Computed values

Ni2RuIr2 [C2/m] | r²SCAN+rVV10 | M_tot: 0.00 μB per formula unit
Y4Pd3Ga16 [P4/mmm, tetragonal] | PBEsol | magnetic moment per formula unit: 0.00 μB
LiCu2SbS4 [I-42m, tetragonal] | HSE06 | net moment per formula unit: 0.00 μB
Ni2Pd6Au3ZnAl6 [Cm] | r2SCAN | total magnetic moment per formula unit: 0.00 μB
W2VN3 [C2/m, monoclinic] | PBE | total magnetic moment: 0.00 μB per formula unit
Hf2TcRu [Fm-3m, cubic] | r2SCAN | magnetic moment: 0.00 μB per formula unit
NiCu [P4/nmm, tetragonal] | optB88-vdW | net moment per formula unit: 0.39 μB
PbScO(BO3) [P2_1/m, monoclinic] | r2SCAN | M_tot: 0.00 μB per formula unit
SrZnS2 [Pca2_1, orthorhombic] | r2SCAN | net magnetisation per formula unit: 0.00 μB
Fe5Ir7 [Cmmm, orthorhombic] | r2SCAN | total magnetic moment per formula unit: 2.18 μB
Hf(CN2)2 [Pbcn] | HSE06 | net magnetic moment: 0.00 μB per formula unit
Zr3InN [Pm-3m, cubic] | r2SCAN | net magnetic moment: 0.00 μB/formula unit
PrPt3Cd5 [Amm2, orthorhombic] | r2SCAN (remark: 4f moments left out) | M_tot: 0.00 μB per formula unit
Heusler-type Mn3Si | HISS | net magnetic moment: 12.42 μB per formula unit
Sc5CoAl4 [P4/mmm, tetragonal] | r2SCAN | magnetic moment: 0.63 μB per formula unit
CaFe3Cr4O12 [Im-3] | PBE+U (remark: another spin order may be lower) | magnetic moment: 4.0 μB per formula unit